compound, space group, theory, remark, result
VWTi₂O₈ (vanadium tungsten titanium oxide), "Pmmm, orthorhombic", SevenNet-l3i5 (machine-learned potential), doubtful: it relaxed to a cell whose proportions differ from the given one's by over 8%, cell volume V 133.0 Å³; number of atoms in the cell 12; volume per atom 11.08 Å³
Ag₅Pb₂O₆ (silver lead oxide), "P-31m, trigonal", PET-OMat-S (machine-learned potential), -, cell volume 206.0 Å³; number of atoms in the cell 13
β-zirconium, -, PBEsol, -, unit cell volume (2 atoms) 43.64 Å³; volume per atom 21.82 Å³
intermetallic FeCo₃, "Pm-3m, cubic", PBEsol, -, cell volume V (Z = 1) 42.55 Å³; volume per atom 10.64 Å³
Ge₅Si, "I-4m2, tetragonal", GFN1-xTB (tight binding), -, cell volume 287.2 Å³; number of atoms in the cell 12; volume per atom 23.94 Å³
Bi₂MgS₄ (bismuth magnesium sulfide), "R-3m, rhombohedral", HSE06+D3, -, volume of the unit cell (hexagonal axes) 473.6 Å³; number of atoms in the cell 21; volume per atom 22.55 Å³
BaBiCuF₇ (barium bismuth copper fluoride), "P2₁/c, monoclinic", r2SCAN, -, cell volume 574.4 Å³; number of formula units Z 4
L11 PtCu, -, PBE, -, "volume of the unit cell (hexagonal axes, Z = 3) 84.27 Å³"